formula	symmetry	case	functional	remark	result
Ti2Co2Al	Immm	-	DFT (PBEsol)	-	lowest ω_opt(Γ) (< 0 if imaginary) 117.4 1/cm
Ti3Mn2Fe	P4/mmm	-	r2SCAN meta-GGA	doubtful	lowest ω_opt(Γ) (< 0 if imaginary) -60.49 1/cm
In2Ga2As3Sb	P3m1	at 0.5 GPa	r2SCAN meta-GGA	-	lowest ω_opt(Γ) (< 0 if imaginary) 30.07 1/cm
ordered Cd0.75Hg0.25S0.25Te0.75	R3m	-	PET-OMAD-S (machine-learned potential)	-	lowest ω_opt(Γ) (< 0 if imaginary) 19.02 1/cm; average lattice thermal conductivity at room temperature 0.801 W m-1 K-1; κ_L perpendicular to c at room temperature 0.965 W m-1 K-1; κ_L,c(300 K) 0.475 W m-1 K-1; mean κ_lat of the monoisotopic crystal at room temperature 0.805 W m-1 K-1
Sr3MgN	Pm-3m	-	HSE12+SOC	-	lowest ω_opt(Γ) (< 0 if imaginary) 94.18 1/cm
ordered InP0.5As0.25Sb0.25	P3m1	-3% biaxial strain in the (0001) plane	r2SCAN meta-GGA	-	lowest ω_opt(Γ) (< 0 if imaginary) 29.62 1/cm
Ta2N	P6_3/mmc	on the lattice of Mo2N	r2SCAN meta-GGA	-	lowest ω_opt(Γ) (< 0 if imaginary) 35.48 1/cm
SrLa2	I4/mmm	-	PET-OMat-S (machine-learned potential)	-	lowest ω_opt(Γ) (< 0 if imaginary) 61.92 1/cm
PdCuO2	R-3m	-	HSE06 hybrid DFT	doubtful: the run may have ended in a false, metastable or unconverged electronic or spin state	lowest ω_opt(Γ) (< 0 if imaginary) -507.3 1/cm
ordered Ca2BO3Br0.5Cl0.5	P3m1	-	r2SCAN+D3(BJ)-ATM	-	lowest ω_opt(Γ) (< 0 if imaginary) -112.7 1/cm; average high-frequency dielectric constant 2.997; direction-averaged n(0) 1.731; birefringence (n_e − n_o) -0.033
CaCo2O6	P-31m	+2.25% uniaxial strain along [11-20]	r2SCAN meta-GGA	doubtful: the cells may differ in a second way, such as a distortion that only some of them made, so their differences needn't come from the stated change	lowest ω_opt(Γ) (< 0 if imaginary) -288.2 1/cm
MgNi2Al	P4/mmm	+2.25% uniaxial strain along [110]	HSE12s	-	lowest ω_opt(Γ) (< 0 if imaginary) 155.9 1/cm
VNi6Bi	P4/mmm	-1% biaxial strain in the (001) plane	r2SCAN meta-GGA	-	lowest ω_opt(Γ) (< 0 if imaginary) 36.25 1/cm
ordered Cd0.6Hg0.4S0.2Se0.8	R3m	-	PET-OMAD-S (machine-learned potential)	-	lowest ω_opt(Γ) (< 0 if imaginary) 18.74 1/cm
Cu2GaBTe4	I-4	-	DFT (PBEsol)	-	lowest ω_opt(Γ) (< 0 if imaginary) 59.20 1/cm
NbOsAs	F-43m	-	r2SCAN meta-GGA	-	lowest ω_opt(Γ) (< 0 if imaginary) 197.9 1/cm; average lattice thermal conductivity at room temperature 29.88 W m-1 K-1; mean κ_lat of the monoisotopic crystal at room temperature 30.30 W m-1 K-1